formula, space group, system, method, VBM depth below vacuum [eV]
Cd2Ta2O7, C2/m, (010) surface, DFT (r2SCAN), 6.94